DFT results

HgIn2O4 (Fd-3m) was studied in r²SCAN+rVV10, where its volume of the conventional unit cell equals 790.7 Å³ and its number of formula units Z equals 8.